Within r2SCAN + SOC, calcium tin oxide in Pnma is found to have a magnitude of the valence-band spin splitting of 0.00 meV, an α (VB spin splitting) of 0.00 eV Å, a conduction-band spin splitting of 0.00 meV and a conduction-band spin-splitting coefficient α of 0.00 eV Å.
Within r2SCAN + SOC, C12H17N3O2S in Pc is found to have a magnitude of the valence-band spin splitting of 0.00 meV and a conduction-band spin splitting of 0.00 meV.
Zn2ScO2(PO4) in C2/c was studied in r2SCAN + SOC, where its magnitude of the valence-band spin splitting equals 0.00 meV, its α (VB spin splitting) equals 0.00 eV Å, its conduction-band spin splitting equals 0.00 meV and its conduction-band spin-splitting coefficient α equals 0.00 eV Å.
Within r2SCAN + SOC, Ta₃YO₉ in P1 is found to have a magnitude of the valence-band spin splitting of 2 meV, a conduction-band spin splitting of 7 meV and a conduction-band spin-splitting coefficient α of 0.15 eV Å.